Simulation summary

We ran optPBE-vdW on W3Mo5 (P4mm, No. 99) and found that its DOS within ~0.4 eV of E_F is 0.628 states/eV per atom.